Calculated properties

Task: estimate the r2SCAN+U+rVV10 result for FeTa2WO6F6 [R-3].
Answer: formation energy -2.93 eV/atom

Q: What does rev-vdW-DF2 give for TaSn2PtSe8 [P3m1]?
A: The formation energy is -0.42 eV/atom.

Q: What does DFT-r2SCAN give for Cu2NiAl [P4/mmm]?
A: The unscreened plasma energy of free electrons is 6.57 eV, the least unscreened plasma energy over polarisations is 5.52 eV, the lowest plasmon is 18.02 eV, the plasmonic quality −ε1/ε2 at 633 nm is 0.39, the sunlight absorbed by an opaque piece is 34 % and the daylight through a 10 nm film is 32 %.

Task: estimate the PET-OMat-S (machine-learned potential) result for LaIrCu [P-6m2] (remark: without LO-TO splitting).
Answer: highest zone-center phonon 213 cm-1

Task: estimate the DFT (LDA) result for Ir2CoNi [I-4m2].
Answer: density of states within about 0.2 eV of the Fermi level 1.181 states/eV per atom and mean Fermi velocity 3.367 10⁵ m/s

Q: What does DFT-r2SCAN give for delafossite LaCuO2 (for T = 600 K)?
A: The cubic forces at classical thermal displacements percent of harmonic is 28, the four phonon percent of heat carrying phonons scattering is 29 and the tunnelling percent of conductivity is 3.

Q: What does r2SCAN+rVV10 give for Na3Zn2O4 [Pnnm] (remark: the magnetic order is undecided)?
A: The largest atomic moment is 0.20 μB, the magnetisation is 0.00 T, the size of the spin polarisation at Fermi level is 0.00 % and the lead of parallel spins over the best other order is -2 meV per magnetic atom.

Q: What does r2SCAN+rVV10 give for TiGeTe4 [Cmc21]?
A: The bulk modulus is 29 GPa.